Calculations on a film of Xe (100) on ScN (100) with r2SCAN+rVV10 yield a work of separation W_sep of 0.202 J/m², a closest atomic contact across the interface of 3.43 Å and an interfacial dipole energy of -0.512 eV.
Calculations on Cmcm CaAg(010) on P-3m1 SrMg2Bi2(0001) with r2SCAN+rVV10 (remark: this method failed a lab check: work of separation) yield a work of separation W_sep of 1.05 J/m².
Calculations on Fddd SrN6(113) on Cmcm Gd3NbO7(111) with r2SCAN+rVV10 yield a work of separation W_sep of 1.13 J/m², a closest atomic contact across the interface of 2.23 Å and an interfacial dipole energy of -0.77 eV.
With r2SCAN+rVV10, we obtain for a film of BaS (100) on SiB3 (100) a work of separation W_sep of 1.26 J/m², a closest atomic contact across the interface of 1.96 Å and an interfacial dipole energy of -3.10 eV.